Computed values

According to DFT (r2SCAN), Ti2IrAl3 in P63/mmc has an electronic density of states at the Fermi level N(E_F) of 0.51 per eV per atom.
At the DFT (r2SCAN) level, Ta4CoSi in P4/mcc shows an electronic density of states at the Fermi level N(E_F) of 0.71 per eV per atom.
According to DFT (r2SCAN), monoclinic AgBaSr5 in P21/m has an electronic density of states at the Fermi level N(E_F) of 0.90 per eV per atom.
According to DFT (r2SCAN), rhombohedral Hf2Mg2Pt3 in R-3m has an electronic density of states at the Fermi level N(E_F) of 0.32 per eV per atom.
At the DFT (r2SCAN) level, monoclinic AuCu2Sr2 in C2/m shows an electronic density of states at the Fermi level N(E_F) of 0.43 per eV per atom.
According to DFT (r2SCAN), trigonal InMg2Pd3 in P-3m1 has an electronic density of states at the Fermi level N(E_F) of 0.34 per eV per atom.
At the DFT (r2SCAN) level, rhombohedral Ag4P2Sr in R-3m shows an electronic density of states at the Fermi level N(E_F) of 0.068 per eV per atom.
According to DFT (r2SCAN), orthorhombic Ga4IrRhY2 in Amm2 has an electronic density of states at the Fermi level N(E_F) of 0.63 per eV per atom.
According to r2SCAN+rVV10, orthorhombic AlGeTe3 in Cmc21 has an electronic density of states at the Fermi level N(E_F) of 0.47 per eV per atom.
At the DFT (r2SCAN) level, tetragonal Fe2TaTi in P4/mmm shows an electronic density of states at the Fermi level N(E_F) of 0.54 per eV per atom.
At the DFT (r2SCAN) level, tetragonal BeFePt2 in P4/mmm shows an electronic density of states at the Fermi level N(E_F) of 0.34 per eV per atom.
According to DFT (r2SCAN), Ca2RhGa7 in P-4m2 has an electronic density of states at the Fermi level N(E_F) of 0.36 per eV per atom.
At the DFT (r2SCAN) level, tetragonal LaNOV in P4/nmm shows an electronic density of states at the Fermi level N(E_F) of 0.39 per eV per atom.
According to DFT (r2SCAN), cubic HfIrRhZr in F-43m has an electronic density of states at the Fermi level N(E_F) of 0.85 per eV per atom.
According to DFT (r2SCAN), monoclinic Ca2NiP2 in C2/m has an electronic density of states at the Fermi level N(E_F) of 0.37 per eV per atom.
According to DFT (r2SCAN), YMgCu in Cmcm has an electronic density of states at the Fermi level N(E_F) of 0.66 per eV per atom.
According to DFT (r2SCAN), orthorhombic Ga3Mg4Pd in Pmm2 has an electronic density of states at the Fermi level N(E_F) of 0.30 per eV per atom.
At the DFT (r2SCAN) level, orthorhombic AuGa2La in Cmcm shows an electronic density of states at the Fermi level N(E_F) of 0.26 per eV per atom.
According to DFT (r2SCAN), orthorhombic BaGa3Ir2 in Cmcm has an electronic density of states at the Fermi level N(E_F) of 0.39 per eV per atom.
At the DFT (r2SCAN) level, orthorhombic B2Nb2Ru in Immm shows an electronic density of states at the Fermi level N(E_F) of 0.49 per eV per atom.
According to DFT (r2SCAN), monoclinic Ba20Ga5O44Rh7 in Pm has an electronic density of states at the Fermi level N(E_F) of 0.16 per eV per atom.
At the DFT (r2SCAN) level, hexagonal Ni3Zn4 in P63/m shows an electronic density of states at the Fermi level N(E_F) of 0.48 per eV per atom.
According to r2SCAN+rVV10, trigonal InSb2Se3 in P-3m1 has an electronic density of states at the Fermi level N(E_F) of 0.013 per eV per atom.
According to DFT (r2SCAN), hexagonal PtSi2Y3Zn3 in P-62m has an electronic density of states at the Fermi level N(E_F) of 0.42 per eV per atom.